Calculated properties

r²SCAN + spin-orbit coupling gives mobile electrons in Ru<sub>2</sub>As<sub>3</sub>P (Pm, no. 6) (remark: The undoped crystal's own electrons and holes change the coefficient by 10 μV/K or more up to 10¹⁹ per cm³ at 600 K and up to 10²⁰ at 900 K, and the second set's often at heavier doping and lower temperature too. Those values, of which some even have their sign reversed, hang on the gap, and on giving electrons and holes the same relaxation time. r2SCAN usually makes a gap too narrow. HSE06 gives these bands a gap of 0.84 eV) a highest power factor over relaxation time (with a coefficient of at least 100 microvolt per K, 600 K) of 27 ×10¹⁰ W/(m K² s).